Simulation summary

lanthanum manganese titanium germanide LaMnTiGe2 (I-4m2); MS-PBEl (remark: doubtful; other calculations of this phase find no net moment); total spin moment 1.88 μB per formula unit
Ti2IrO6 (P42/mnm); r2SCANh; total spin moment 0.00 μB per formula unit
magnesium iron nickel boride MgFeNi2B2 (C222); PBE; total spin moment 0.46 μB per formula unit
LiZnGaAs2 (P-4m2); r2SCAN; total spin moment 0.00 μB per formula unit
Co2FeO3F (Ima2); r2SCAN+U+rVV10; total spin moment 5.00 μB per formula unit
ZnAlBS4 (I-4); r2SCAN; total spin moment 0.00 μB per formula unit
CsFeGeO4 (Cc); r2SCAN; total spin moment 0.00 μB per formula unit
CoRh2H8 (P4/mmm); r2SCAN; total spin moment 0.90 μB per formula unit
intermetallic Co3Ni (R-3m); AM05; total spin moment 5.43 μB per formula unit
cubic Mn3Ga (Fm-3m); HISS; total spin moment 4.06 μB per formula unit
intermetallic CrMn2Pt (Fm-3m); HSE06 (remark: doubtful: the cells may be in different spin or electronic states, so their differences needn't come from the stated change; another spin order may be lower); total spin moment 12.87 μB per formula unit
PtCd2In (P63/mmc); r2SCAN+rVV10; total spin moment 0.00 μB per formula unit
barium strontium titanium oxide Ba2SrTi2O7 (I4/mmm); HSE06; total spin moment 0.00 μB per formula unit
Sc(OH)2Br (Cc); r2SCAN+rVV10; total spin moment 0.00 μB per formula unit
KBeB3N4 (C2); r2SCAN; total spin moment 0.00 μB per formula unit
potassium sodium nickel oxide K3NaNi2O4 (C2/m); r2SCAN+U; total spin moment 0.00 μB per formula unit
barium beryllium uranium nitride BaBeUN3 (P21/m); r2SCAN; total spin moment 0.00 μB per formula unit
O3-type sodium titanium disulfide; PBE; total spin moment 0.7 μB per formula unit
Ca2BiVO6 (Cmcm); r2SCAN; total spin moment 0.00 μB per formula unit
intermetallic CoRuAg (I4mm); PBEsol+SOC (remark: another spin order may be lower); total spin moment 0.93 μB per formula unit
CuF2 (cupric fluoride) (P42/n); r2SCAN+D4; total spin moment 0.00 μB per formula unit
copper nickel aluminum sulfide Cu2NiAlS4 (C2); r2SCAN; total spin moment 0.00 μB per formula unit
ZnIn2S4 (indium zinc sulfide) (I-4); r2SCAN; total spin moment 0.00 μB per formula unit
τ-Nb2Ni21B6; r2SCAN; total spin moment 0.00 μB per formula unit
Zn2In2Se5 (R3m); r2SCAN+rVV10; total spin moment 0.00 μB per formula unit
intermetallic VRuIrGa (F-43m); BEEF-vdW; total spin moment 0.99 μB per formula unit
Pt4CoAl5 (P4/mmm); r2SCAN+SOC (remark: another spin order may be lower); total spin moment 0.91 μB per formula unit
Pb2SBr2 (R-3m); r2SCAN+rVV10; total spin moment 0.00 μB per formula unit
SbBrO2F6 (P2/c); r2SCAN+D4; total spin moment 0.00 μB per formula unit
CaNi2O4 (Imma); r2SCAN+U; total spin moment 0.00 μB per formula unit
lanthanum manganese oxide LaMn2O6 (P-31m); BEEF-vdW; total spin moment 5.00 μB per formula unit
lithium rhodium arsenide LiRh2As (Fm-3m); r2SCAN; total spin moment 0.00 μB per formula unit